Simulation summary

We ran r²SCAN on HfZrAu2Ge4 (hafnium zirconium gold germanide) (P4mm) and found that its energy above the ground-state hull is 90 meV/atom, its atomisation energy per atom is 4.67 eV atom⁻¹, its DOS at the Fermi level is 0.38 per eV per atom, its γ_band is 7.20 mJ/(mol K²), its mass density is 11.01 g/cm³ and its formation energy E_f calculated with spin–orbit coupling (SOC) is -0.379 eV atom⁻¹.
We ran r²SCAN on Cr2As (chromium arsenide) (P4/nmm) and found that its C_v(50 K) is 18.6 J/(mol K), its C_v(100 K) is 46.8 J/(mol K), its C_v(200 K) is 65.7 J/(mol K), its C_v(298 K) is 70.5 J/(mol K), its C_v(600 K) is 73.8 J/(mol K) and its C_v(1000 K) is 74.4 J/(mol K).
When NdNi2Sb2 (neodymium nickel antimonide) (P4/nmm) is calculated with PBEsol+DMFT, the Sommerfeld coefficient γ is 6.420 mJ/(mol K²).
We ran PBEsol+DMFT on a (0001)-oriented slab of Hf-Ta-Nb compound HfTa2Nb2 (about 10 Å thick (on the ordered crystal's own axes)) and found that its Sommerfeld coefficient γ is 15.950 mJ/(mol K²).
We ran PBEsol+DMFT on La2VWN4 (lanthanum vanadium tungsten nitride) (P4/mmm) (1 + 1 superlattice) and found that its Sommerfeld coefficient γ is 9.944 mJ/(mol K²).
We ran r2SCAN+rVV10 on Bi3TeSe3 (P2_1/m) and found that its energy above the ground-state hull is 116 meV/atom, its atomisation energy per atom is 2.87 eV atom⁻¹, its DOS at the Fermi level is 0.36 per eV per atom, its γ_band is 5.95 mJ/(mol K²), its mass density is 7.29 g/cm³ and its formation energy E_f calculated with spin–orbit coupling (SOC) is -0.211 eV atom⁻¹.
When CuInZrTe3 (copper indium zirconium telluride) (Cmcm) is calculated with r2SCAN+rVV10, the energy above the ground-state hull is 50 meV/atom, the atomisation energy per atom is 4.00 eV atom⁻¹, the DOS at the Fermi level is 0.04 per eV per atom, the γ_band is 0.54 mJ/(mol K²), the mass density is 6.70 g/cm³ and the formation energy E_f calculated with spin–orbit coupling (SOC) is -0.616 eV atom⁻¹.
When Mg2Ga2Se4S (P-3m1) is calculated with r2SCAN+rVV10, the vibrational entropy at 50 K is 33.3 J/(mol K), the vibrational entropy at 100 K is 99.9 J/(mol K), the vibrational entropy at 200 K is 215.1 J/(mol K), the vibrational entropy at 298 K is 295.2 J/(mol K), the vibrational entropy at 600 K is 446.4 J/(mol K) and the vibrational entropy at 1000 K is 559.8 J/(mol K).
We ran r2SCAN+rVV10 on LaAuBi (R-3m) and found that its energy above the ground-state hull is 59 meV/atom, its atomisation energy per atom is 4.45 eV atom⁻¹, its DOS at the Fermi level is 0.26 per eV per atom, its γ_band is 1.86 mJ/(mol K²), its mass density is 10.42 g/cm³ and its formation energy E_f calculated with spin–orbit coupling (SOC) is -0.908 eV atom⁻¹.
When Zr5Si2Sb2 (Cmce) is calculated with r²SCAN, the energy above the ground-state hull is 0.0 meV/atom, the atomisation energy per atom is 5.69 eV atom⁻¹, the DOS at the Fermi level is 0.48 per eV per atom, the γ_band is 10.08 mJ/(mol K²), the mass density is 6.67 g/cm³ and the formation energy E_f calculated with spin–orbit coupling (SOC) is -0.929 eV atom⁻¹.
When CuSn with 3 of 10 Sn atoms replaced by Al is calculated with r²SCAN (remark: it fails the test of stability), the relative volume of formation is -1.71 %, the formation enthalpy ΔH_f is -0.0404 eV/atom and the energy above the convex hull of competing phases is 0.0885 eV/atom.
We ran PBEsol+DMFT on MoPt (Pmma) (-2.4% biaxial strain in the (010) plane) and found that its Sommerfeld coefficient γ is 4.934 mJ/(mol K²).